{"formula": "potassium gold germanide K4Au7Ge2", "sg": "R-3m", "xc": "GGA-PBE", "formation energy [eV per atom]": -0.36}
{"formula": "Sr6PtHg3 intermetallic", "sg": "Immm", "xc": "r²SCAN", "formation energy [eV per atom]": -0.55}